KCo₃F₇ (space group C2/c, no. 15) by PBE+U => unit cell volume (44 atoms) 587.0 Å³
Sr₂OTe (space group P4/nmm, no. 129) by LDA => unit cell volume (Z = 2) 204.6 Å³, volume per atom 25.58 Å³
CoBeSi (space group I4mm, no. 107) by r2SCAN => unit cell volume (6 atoms) 58.32 Å³, volume per atom 9.720 Å³
TiSe (space group Pnma) by PBEsol => unit cell volume (8 atoms) 134.6 Å³
In2Sb4Te9 (space group Cm) by r²SCAN+D3(BJ) => unit cell volume (Z = 2) 971.3 Å³
PtAuNi₂Si₂ (space group P3m1, no. 156) by PBEsol => unit cell volume 82.22 Å³, number of formula units Z 1
BiTaO4 (space group Cmmm) by PBE => unit cell volume (12 atoms) 174.3 Å³
Ba₂RhCu₂ (space group R3̄m, no. 166) by SOGGA => unit cell volume (hexagonal axes, 15 atoms) 443.7 Å³, volume per atom 29.58 Å³
Ge₂Te (space group P2₁/m, no. 11) by r²SCAN+rVV10 => unit cell volume (6 atoms) 166.4 Å³
Li2ZnSnSe4 (space group Pc) by BLYP => unit cell volume 431.7 Å³, number of atoms in the cell 16
CuGa7 (space group Fm-3m) by HSE06 => unit cell volume (32 atoms) 550.4 Å³, volume per atom 17.20 Å³
In₃AlO₆ (space group R3, no. 146) by PBEsol => unit cell volume (hexagonal axes) 346.5 Å³, number of formula units Z 3, volume per atom 11.55 Å³
zinc-blende SnGe by PET-OMat-S (machine-learned potential) => unit cell volume (8 atoms) 240.0 Å³
rock-salt CaTe (space group Fm-3m) by vdW-DF-cx => unit cell volume (Z = 4) 252.1 Å³
V₂WSi₅Ge (space group C2, no. 5) by r2SCAN => unit cell volume (18 atoms) 236.1 Å³
EuGe2-type BaSi₂ by PET-OMat-S (machine-learned potential) => unit cell volume 77.22 Å³, number of formula units Z 1
InGaB₂As₄ (space group P1, no. 1) by MACE-MPA-0 (machine-learned potential) => unit cell volume (24 atoms) 474.2 Å³
ZrO₂ (space group Pca2₁, no. 29) by PBEsol => unit cell volume (Z = 4) 134.6 Å³
LaSc₂O₄ (space group Cmcm, no. 63) by r2SCAN => unit cell volume (Z = 4) 356.4 Å³
La4PdAl (space group P21/m) by r2SCAN => unit cell volume (12 atoms) 354.1 Å³
PtSiO₄ (space group P1̄, no. 2) by r2SCAN => unit cell volume (48 atoms) 595.7 Å³, volume per atom 12.41 Å³
TlNiAlF₆ (space group P312, no. 149) by r2SCAN => unit cell volume (Z = 1) 137.4 Å³, volume per atom 15.26 Å³
MgZn₃Se₂S₂ (space group Cmm2, no. 35) by HSE06 => unit cell volume 355.4 Å³, number of formula units Z 2
alpha-MnO(OH) by r2SCAN => unit cell volume 140.3 Å³, number of atoms in the cell 16